1. Zr (Fm-3m): PBE cell volume V 92.93 Å³, number of atoms in the cell 4, volume per atom 23.23 Å³
2. Ti₂InN MAX phase: r2SCAN+rVV10 cell volume V 113.4 Å³, number of formula units Z 2
3. SrInClBr₂ (P2₁/m): r2SCAN cell volume V 345.2 Å³, number of atoms in the cell 10
4. Ba4HfZrO8 (Cmmm): SevenNet-l3i5 (machine-learned potential) cell volume V (28 atoms) 485.4 Å³
5. AgAl (Cmcm): r2SCAN cell volume V (8 atoms) 133.7 Å³, volume per atom 16.71 Å³
6. Na₄CO₄ (P1̄): r2SCAN cell volume V 202.1 Å³, number of formula units Z 2
7. KV₂O₄(IO₃)₃ (Ima2): r2SCAN0 cell volume V (76 atoms) 1136 Å³
8. La₃Co₂ (R3̄): PET-OMat-S (machine-learned potential) cell volume V (hexagonal axes) 1115 Å³, number of atoms in the cell 45
9. TaSi₅Ge₆ (P4̄m2): PBEsol cell volume V 261.7 Å³, number of formula units Z 1, volume per atom 21.81 Å³
10. MoCoSi (Cmcm): r2SCAN cell volume V (24 atoms) 287.8 Å³
11. SnPbGe6Se6Te2 (Pm): r2SCAN cell volume V (16 atoms) 418.1 Å³
12. ordered Sc₀.₅In₀.₅N (C2/m): PBEsol cell volume V 283.8 Å³, number of atoms in the cell 24
13. Hf₄GaPb (I422): PBEsol cell volume V (Z = 2) 249.9 Å³
14. HfMoC₂ (P4/mmm): PBEsol cell volume V (4 atoms) 44.28 Å³
15. CoPt2NiSi2 (R3m): PBEsol cell volume V (hexagonal axes) 242.0 Å³, number of atoms in the cell 18
16. Zr₂NbSe₆ (C2/m): r2SCAN+D3(BJ) cell volume V (Z = 2) 445.9 Å³, volume per atom 24.77 Å³
17. GeSiO₄ (C2): r2SCAN cell volume V 397.3 Å³, number of formula units Z 4
18. CaYBC₂ (P2₁/m): r2SCAN cell volume V (Z = 2) 148.1 Å³
19. Lu₃TaN₄ (Cmmm): optB88-vdW cell volume V (Z = 2) 199.2 Å³
20. Zr₄WSi₅ (R3̄m): r2SCAN cell volume V (hexagonal axes, Z = 3) 563.8 Å³
21. SiAs₂O₇ (P6₃/m): HSE06 cell volume V (Z = 2) 259.1 Å³
22. beta-HgS (F-43m): PBEsol cell volume V 204.2 Å³, number of formula units Z 4
23. Cs₂AgBiBr₆ (Fm3̄m): LAK cell volume V 1505 Å³, number of formula units Z 4
24. HfSb2 (P4/nmm): r2SCAN cell volume V (Z = 2) 145.3 Å³